{"formula": "AuGeP", "sg": "#160", "xc": "DFT-PBEsol", "calculated smallest direct gap [eV]": 1.074}
{"formula": "ZrRh4Al3", "sg": "#166", "xc": "DFT (r2SCAN)", "atomic volume [Å³ per atom]": 14}
{"formula": "Mg8In5Ga", "sg": "I-4", "xc": "DFT (r2SCAN)", "width of the photon-energy range with hyperbolic dispersion [eV]": 0.00, "mean imaginary dielectric constant ε₂ due to interband transitions at wavelengths of 800 to 2500 nm": 95}
{"formula": "Na3LiZr2O6", "sg": "C2/m", "xc": "DFT (r2SCAN)", "principal EFG component Vzz at the Li site [×10²¹ V/m²]": 0.034, "Li quadrupolar asymmetry parameter ηQ": 0.04, "absolute value of the nuclear quadrupole coupling constant of lithium [MHz]": 0.033, "highest Li NQR frequency [MHz]": 0.016, "principal EFG component Vzz at the Zr site [×10²¹ V/m²]": 4.30, "Zr quadrupolar asymmetry parameter ηQ": 0.07}